DFT results

crystal & symmetry & case & method & computed band gap [eV] \\
\hline
Nb2V4C3P3 & C2/c & - & r2SCAN & 0.0 \\
Cd2Zn4S2TeSe3 & Cm & -2% uniaxial strain along [001] & LDA & 0.8 \\
Tl$_{5}$InCl$_{6}$ & No. 12 & - & r²SCAN+rVV10 & 2.1 \\
CuAl$_{2}$BiSe$_{2}$ & No. 119 & - & r2SCAN & 0.2 \\